| Compound | Space group | Functional | Result |
|---|---|---|---|
| Mn2OSe | P-4m2, tetragonal | hybrid DFT (HSE06) | calculated least direct gap 1.88 eV; density 4.79 g/cm³ |
| Sr4Bi2O | I4/mmm, tetragonal | DFT (r2SCAN) | calculated least direct gap 1.43 eV |